Calculated properties

- Li2InAlS4 in P-42m: r²SCAN+rVV10 unit cell volume (8 atoms) 166.5 Å³
- Be2Ru in P63/mmc: DFT (PBEsol) cell volume 112.3 Å³, number of atoms in the cell 12, volume per atom 9.361 Å³
- Ni4LaP12 in Im-3: r2SCAN meta-GGA unit-cell volume 496.1 Å³, number of atoms in the cell 34
- CdSiN2 in I-42d: DFT (PBEsol) unit cell volume (16 atoms) 187.2 Å³
- RuSc2P in Amm2: DFT (PBEsol) cell volume V (Z = 2) 136.4 Å³
- sodium monosulfide in P6_3/mmc: PET-OMat-S (machine-learned potential) unit cell volume (Z = 2) 125.1 Å³, volume per atom 20.85 Å³
- Ta9W in P21/m: r2SCAN meta-GGA unit cell volume 356.2 Å³, number of formula units Z 2
- cesium trichlorocobaltate(II) in P6_3/mmc: MACE-MPA-0 (machine-learned potential) volume of the conventional unit cell (10 atoms) 283.9 Å³
- silver zinc phosphate in I-4: SevenNet-0 (machine-learned potential) cell volume V 207.7 Å³, number of formula units Z 2
- 1T-titanium(IV) selenide: PBE+D3(BJ) cell volume 61.59 Å³, number of formula units Z 1
- MoCu2Au2 in P-3m1: EAM (force field) volume of the conventional unit cell (Z = 1) 76.69 Å³
- SnMg2S4 in Cmc2_1: MACE-MPA-0 (machine-learned potential) cell volume V 582.2 Å³, number of atoms in the cell 28
- LaLi3P2 in P-3m1: r2SCAN meta-GGA unit cell volume 107.3 Å³, number of atoms in the cell 6
- Ca4As2O in I-42d: r²SCAN+rVV10 cell volume V (Z = 4) 794.6 Å³
- SnCuO2 in P4mm: DFT-LDA (remark: doubtful: it relaxed to a cell whose proportions differ from the given one's by over 8%) unit-cell volume (Z = 1) 53.94 Å³, volume per atom 13.48 Å³
- PbBi5O19N4F in P1: optB86b-vdW volume of the conventional unit cell 388.5 Å³, number of atoms in the cell 30
- PdPtSe2 in P42/m: HSE06 hybrid DFT cell volume (16 atoms) 315.8 Å³
- InYSe3 in R3m: r²SCAN+rVV10 unit cell volume (hexagonal axes, 15 atoms) 433.6 Å³
- Hf6AlP2 in Pnma: r²SCAN+rVV10 conventional cell volume 670.7 Å³, number of formula units Z 4
- potassium metatantalate in R-3: r²SCAN+SOC unit cell volume (hexagonal axes, 30 atoms) 456.0 Å³, volume per atom 15.20 Å³
- CoAgCu in P3m1: EAM (force field) (remark: not the ground state) cell volume 41.08 Å³, number of formula units Z 1
- Ag5W in R32: DFT-LDA unit cell volume (hexagonal axes, 18 atoms) 285.5 Å³
- Li6PO5I in F-43m: HSE06 hybrid DFT unit cell volume (Z = 4) 592.5 Å³
- Ga4PAs2Sb in Amm2: GFN1-xTB (tight binding) cell volume V 397.0 Å³, number of formula units Z 2
- MnLi6Cl8 in Fm-3m: MACE-MPA-0 (machine-learned potential) cell volume V 1133 Å³, number of atoms in the cell 60
- hcp palladium: DFT (PBE) unit cell volume 30.73 Å³, number of atoms in the cell 2
- Al5Co2 in P6_3/mmc: DFT (PBEsol) unit-cell volume (28 atoms) 377.2 Å³
- RbAu2Br7 in C2: r²SCAN+rVV10 unit cell volume (20 atoms) 684.4 Å³
- tetragonal tungsten silicide: MACE-MPA-0 (machine-learned potential) unit-cell volume 81.07 Å³, number of formula units Z 2
- NiPt2Lu in P4/mmm: BEEF-vdW cell volume V (4 atoms) 65.56 Å³
- Mg2SnGeO6 in R3: SevenNet-0 (machine-learned potential) conventional cell volume (hexagonal axes) 327.0 Å³, number of atoms in the cell 30, volume per atom 10.90 Å³
- orthorhombic germanium(II) selenide: DFT-LDA conventional cell volume (8 atoms) 170.0 Å³